compound, space group, theory, result
In2Ga4AsP3Bi2, C2, HSE06 hybrid DFT, volume of the unit cell (24 atoms) 624.7 Å³; volume per atom 26.03 Å³
HfO2, Pca21, GGA-PBEsol, volume of the unit cell 130.6 Å³; number of formula units Z 4; volume per atom 10.88 Å³
fluorite-type Al2Cu, -, r2SCAN+D4, volume of the unit cell 186.3 Å³; number of formula units Z 4
Ge2As2Te5, Cm, r2SCAN+rVV10, volume of the unit cell (18 atoms) 497.5 Å³
CaLa5S8, I-4, r2SCAN meta-GGA, volume of the unit cell 666.7 Å³; number of atoms in the cell 28
Hf2Zr3Se10, C2/m, GGA-PBE, volume of the unit cell 668.8 Å³; number of formula units Z 2; volume per atom 22.29 Å³
LuHCl2, P63/mmc, r2SCAN+rVV10, volume of the unit cell (8 atoms) 146.7 Å³
Y2ScAlO6, P4/mmm, GGA-PBEsol, volume of the unit cell (Z = 1) 112.8 Å³
TaNb2Se2S4, P3m1, r2SCAN+rVV10, volume of the unit cell 190.8 Å³; number of atoms in the cell 9
LuOsPd, P1, r2SCAN meta-GGA, volume of the unit cell (72 atoms) 1268 Å³
NaAg2SnCl8, P2/m, r2SCAN+rVV10, volume of the unit cell 295.9 Å³; number of atoms in the cell 12
CsTl2SbBr6, R3, r2SCAN+rVV10, volume of the unit cell (hexagonal axes) 1195 Å³; number of atoms in the cell 30